Calculated properties

cubic Mn₃Ga (Fm3̄m, no. 225) / r²SCAN / total magnetic moment per formula unit: 3.8 μ_B
monoclinic Li₂ScHfN₃ (P2₁/m, no. 11) / r²SCAN / total magnetic moment per formula unit: 0.00 μ_B
orthorhombic Fe₂OCl₂ (Fddd, no. 70) / r2SCAN+U / total magnetic moment per formula unit: 0.00 μ_B
NaLaMnO4 (P4/nmm) / r²SCAN (remark: another spin order may be lower) / total magnetic moment per formula unit: 3.00 μ_B
orthorhombic Fr₂PuO₃ (Cmc2₁, no. 36) / r2SCAN+U / total magnetic moment per formula unit: 0.00 μ_B
monoclinic CsVSe₂ (C2/c, no. 15) / PBEsol / total magnetic moment per formula unit: 0.43 μ_B
rhombohedral Li₂Pd₃ (R3̄m, no. 166) / r²SCAN / total magnetic moment per formula unit: 0.00 μ_B
NiIrSi (F-43m) / OFR2 / total magnetic moment per formula unit: 0.00 μ_B